DFT results

formula & space group & system & functional & result \\
\hline
La$_{3}$Ir$_{2}$Ga$_{3}$ & Cmcm & - & r2SCAN & number of electrons in occupied 4s states per Ga atom 1.2; normalized first moment of the occupied Ga 4s projected density of states about E$_{F}$ -6.43 eV; number of electrons in occupied 4p states per Ga atom 2.0; normalized first moment of the occupied Ga 4p projected density of states about E$_{F}$ -2.44 eV \\
Ni$_{5}$PdSe$_{8}$ & F$\bar{4}$3m & - & r2SCAN & total magnetic moment per atom 0.07 μB per atom \\
PtCu$_{2}$Zn$_{5}$ & I4/mmm & - & r2SCAN & Drude plasma energy ħΩ_p 7.59 eV; root-mean-square Fermi velocity 11.0 ×10⁵ m/s; ρ·λ 9.74 ×10⁻¹⁶ Ω m²; lowest Drude plasma frequency 6.93 eV; plasma frequency along the direction where it is highest 7.90 eV; resistivity–mean free path product along the best axis 9.18 ×10⁻¹⁶ Ω m² \\
PtSe2 & P-3m1 & - & r2SCAN & G-modulus 19 GPa; elastic modulus (E) 48 GPa \\
Sr$_{2}$MgGa$_{3}$Sn$_{4}$ & P$\bar{4}$m2 & - & r2SCAN & K$_{0}$ 46 GPa \\
CaMgMnO$_{4}$F & C2/c & - & r²SCAN+U & electric field gradient (EFG) V$_{zz}$ at fluorine nuclei -3.54 ×10²¹ V/m²; EFG asymmetry parameter η at the F site 0.61 \\
Zn$_{2}$InGa$_{8}$ & Cm & - & r2SCAN & calculated E$_{gap}$ 0.00 eV \\
KNaCoBr$_{4}$ & P2$_{1}$/m & - & r²SCAN+U+rVV10 & V/N 29.9 Å³/atom \\
TiTa$_{4}$W$_{5}$ & P4/mmm & - & r2SCAN & reflectivity (450 nm) 48 %; reflectivity (550 nm) 47 %; reflectivity (633 nm) 52 %; reflectivity (650 nm) 53 % \\
Zr$_{4}$BeN$_{2}$ & Cmcm & (023)-oriented surface & r2SCAN & E$_{surf}$ 2.08 J/m^2 \\
Sr$_{2}$LaMoO$_{6}$ & C2/m & - & r²SCAN+U & energy above the ground-state hull 56 meV/atom; density 5.59 g/cc \\
Sc$_{2}$NiRh$_{3}$ & R$\bar{3}$m & - & r2SCAN & average imaginary part of the interband relative permittivity (800–2500 nm) 59 \\
La$_{2}$Au$_{3}$Sb & Pmm2 & - & r2SCAN & D(E$_{F}$) with spin-orbit interaction 0.46 per eV per atom \\
HfTaW$_{4}$ & F$\bar{4}$3m & - & r2SCAN & average Hf Bader charge 1.60 e; average Ta Bader charge 0.96 e; average W Bader charge -0.64 e \\
LaRhIn$_{5}$ & P4/mmm & - & r2SCAN & K$_{0}$ 73 GPa \\
Fr$_{2}$PuO$_{5}$ & P4/mmm & - & r²SCAN+U & shortest Pu–O bond length 1.86 Å; shortest Fr–O bond length 3.30 Å \\
Cd$_{2}$GeSiAs$_{4}$ & I$\bar{4}$ & - & r²SCAN+rVV10 & F$_{vib}$(50 K) 32 meV/atom; F$_{vib}$(100 K) 27 meV/atom; F$_{vib}$(200 K) 7 meV/atom; F$_{vib}$(298 K) -25 meV/atom; F$_{vib}$(600 K) -163 meV/atom; F$_{vib}$(1000 K) -405 meV/atom \\
WNi$_{2}$RhPt$_{2}$ & Pmc2$_{1}$ & - & r2SCAN & partial DOS of W 5d states at E$_{F}$ per eV and W atom 0.69; partial DOS of Ni 3d states at E$_{F}$ per eV and Ni atom 0.95; partial DOS of Rh 4d states at E$_{F}$ per eV and Rh atom 0.66; partial DOS of Pt 5d states at E$_{F}$ per eV and Pt atom 0.62 \\
CaFe$_{2}$Si$_{2}$ & I4/mmm & - & r2SCAN & root-mean-square displacement of calcium along the c axis at 298 K 0.083 Å; root-mean-square displacement of calcium perpendicular to the c axis at 298 K 0.076 Å; root-mean-square displacement of iron along the c axis at 298 K 0.068 Å; root-mean-square displacement of iron perpendicular to the c axis at 298 K 0.075 Å; root-mean-square displacement of silicon along the c axis at 298 K 0.076 Å; root-mean-square displacement of silicon perpendicular to the c axis at 298 K 0.074 Å \\
WV2C2Si & P63/mmc & - & PBEsol & lowest ω$_{opt}$(Γ) (< 0 if imaginary) 63.19 1/cm; phonon-limited basal-plane resistivity at 300 K 50.28 μΩ·cm; phonon-limited resistivity along the c axis at 300 K 71.72 μΩ·cm; EPC constant λ 1.029; electron mean free path at 300 K 1.775 nm \\
CuBSe$_{2}$ & Pna2$_{1}$ & - & r2SCAN & conduction-band effective mass along c 0.33 m₀; electron effective mass along the b axis 0.68 m₀; electron effective mass along a 1.8 m₀ \\
Ba5Pd2Sb & I4/mcm & - & r2SCAN & G-modulus 10.2 GPa; elastic modulus (E) 27.0 GPa; Poisson's ratio σ 0.32; density 5.68 g/cc; modulus of hydrostatic compression 25.0 GPa; Ranganathan–Ostoja-Starzewski anisotropy index 0.06 \\
Rb$_{2}$GeBr$_{2}$Cl$_{4}$ & I4/mmm & - & r²SCAN+rVV10 & shortest Ge–Cl bond length 2.32 Å; shortest Ge–Br bond length 2.47 Å; shortest Rb–Cl bond length 3.54 Å \\
Sc$_{3}$MgCo & P2$_{1}$/m & - & r2SCAN & worst-axis ρ$_{0λ}$ 38.0 ×10⁻¹⁶ Ω m²; degree of spin polarization of the current 33 % \\